{"compound": "Al2BLaRu2", "space_group": "P4/mmm, tetragonal", "method": "DFT (r2SCAN)", "median phonon energy weighted by contribution to the resistivity at 77 K [meV]": 14}
{"compound": "Ga2LaRhRu", "space_group": "I-4m2, tetragonal", "method": "DFT (r2SCAN)", "median phonon energy weighted by contribution to the resistivity at 77 K [meV]": 10}